DFT results

When bracewellite (chromium oxyhydroxide) is calculated with r²SCAN, the volume of the unit cell is 129.6 Å³, the number of atoms in the cell is 16 and the volume per atom is 8.100 Å³. We ran MACE-MPA-0 (machine-learned potential) on Te2Nb2O9 (Fdd2) and found that its volume of the unit cell (Z = 8) is 1642 Å³. We ran EAM (force field) on Al4CuCo (#166) and found that its volume of the unit cell (hexagonal axes) is 304.4 Å³, its number of formula units Z is 3 and its volume per atom is 16.91 Å³. When NbScLi4N4 (#10) is calculated with PBEsol, the volume of the unit cell (10 atoms) is 93.80 Å³. When LaMg2Hg (Fm-3m) is calculated with r²SCAN, the volume of the unit cell (Z = 4) is 386.2 Å³. We ran LDA on boron phosphide (#187) and found that its volume of the unit cell (4 atoms) is 61.46 Å³. We ran MACE-MPA-0 (machine-learned potential) on Pd3Co2Si10 (#139) and found that its volume of the unit cell (30 atoms) is 445.1 Å³. When GaFeSi2 (#63) is calculated with SevenNet-0 (machine-learned potential), the volume of the unit cell is 211.8 Å³ and the number of atoms in the cell is 16. We ran optB86b-vdW on Au2Ti (#139) and found that its volume of the unit cell is 100.8 Å³, its number of atoms in the cell is 6 and its volume per atom is 16.80 Å³. When ZnAu4PdMg2 (#123) is calculated with r²SCAN, the volume of the unit cell (Z = 1) is 131.9 Å³. We ran PET-OMat-S (machine-learned potential) on Sn12Si7Ge (#6) and found that its volume of the unit cell is 596.4 Å³ and its number of atoms in the cell is 20. We ran HSE06+D3(BJ) on SnNbS2Se2 (#187) and found that its volume of the unit cell is 123.8 Å³ and its number of atoms in the cell is 6. We ran r²SCAN on rhombohedral indium oxide and found that its volume of the unit cell (hexagonal axes) is 384.8 Å³, its number of formula units Z is 6 and its volume per atom is 12.83 Å³. When TeCl4 (C2/c) is calculated with PET-MAD (a learned potential that was trained on r²SCAN), at its own relaxed structure and not DFT's, the volume of the unit cell is 2522 Å³, the number of atoms in the cell is 80 and the volume per atom is 31.53 Å³. We ran PBEsol on ZrTaFe2 (P4/mmm) and found that its volume of the unit cell is 58.27 Å³ and its number of atoms in the cell is 4. When Al2Rh3Mo (#123) is calculated with HSE06, the volume of the unit cell (6 atoms) is 80.65 Å³. We ran PBEsol on CuCoSrGe2 (#119) and found that its volume of the unit cell is 176.2 Å³, its number of formula units Z is 2 and its volume per atom is 17.62 Å³. We ran r²SCAN+rVV10 on RhLa2Li (#225) and found that its volume of the unit cell is 387.8 Å³ and its number of formula units Z is 4. We ran PBEsol on Si7C3 (#44) and found that its volume of the unit cell is 284.1 Å³ and its number of formula units Z is 2. We ran HSE06 on Ir6Zn3Al2Ga (Cmmm) and found that its volume of the unit cell (Z = 2) is 323.7 Å³. When germanium dioxide (#8) is calculated with r²SCAN, the volume of the unit cell (Z = 50) is 1436 Å³. When Sn2Cr2S5 (#63) is calculated with r²SCAN+rVV10, the volume of the unit cell (36 atoms) is 705.6 Å³ and the volume per atom is 19.60 Å³. When germanium nitride (#220) is calculated with PBEsol, the volume of the unit cell is 315.5 Å³ and the number of atoms in the cell is 28. When AlPdSm (#62) is calculated with r²SCAN, the volume of the unit cell is 246.2 Å³, the number of formula units Z is 4 and the volume per atom is 20.52 Å³.